{"compound": "low quartz (SiO2)", "system": "substitutional As on the Si site next to substitutional B on the Si site", "method": "HSE06", "remark": "the host may rearrange around As_Si–B_Si(-2)", "pairing energy for As_Si^{-} + B_Si^{-} ⇌ (As_Si-B_Si)^{2-} (energy cost of separating the pair) [eV]": -0.50}